Simulation summary

Task: estimate the HSE06 result for Tl2OsO2F4 (C2/m, No. 12).
Answer: calculated electronic band gap 2.72 eV

Q: What does LDA give for Ag3Sn (P63/mmc) (+0.8% biaxial strain in the (10-10) plane)?
A: The calculated electronic band gap is 0.00 eV.
As measured, unstrained Ag3Sn (Pmmn) has a band gap of 0 eV (a metal, no gap).

Q: What does r²SCAN give for Er6C3Te2 (P-3m1, No. 164) (remark: 4f levels left out)?
A: The calculated electronic band gap is 0.00 eV.

Q: What does HSE06 give for CsCaCo2Cl8 (P-1, No. 2)?
A: The calculated electronic band gap is 0.27 eV.

Q: What does r2SCAN+D3(BJ) give for D022 niobium trialuminide?
A: The calculated electronic band gap is 0.00 eV.
Experimentally, NbAl3 (phase not stated) has a band gap of 0 eV (metallic, no gap).

Q: What does HSE06 give for trichloroethane (C2H3Cl3) (Pnma, No. 62)?
A: The calculated electronic band gap is 6.11 eV.

Q: What does r2SCAN+rVV10 give for C6H6N4O4 (Cc)?
A: The calculated electronic band gap is 1.53 eV.

Task: estimate the HSE06 result for Bi(IO3)3 (P21/c, No. 14).
Answer: calculated electronic band gap 4.25 eV

Task: estimate the G0W0 with spin-orbit coupling result for Cd2TaN3 (Cmc21).
Answer: calculated electronic band gap 2.19 eV

Task: estimate the DD-r2SCANH result for sodium trisulfide (Na2S3) (C2/c, No. 15).
Answer: calculated electronic band gap 2.81 eV

Task: estimate the N12-SX result for sulfur dioxide (SO2) (P1, No. 1) (under 2 GPa pressure).
Answer: calculated electronic band gap 4.12 eV

Q: What does HSE06 give for brownmillerite-type dicalcium aluminate?
A: The calculated electronic band gap is 5.33 eV.